DFT results

compound	space group	case	method	r²SCAN adsorption energy of H₂O [eV]	r²SCAN adsorption energy of NH₃ [eV]	r2SCAN adsorption energy difference (H₂O minus NH₃) [eV]
Hf4Ru5In	R-3m	slab: large	DFT (r2SCAN)	-0.82	-1.00	0.177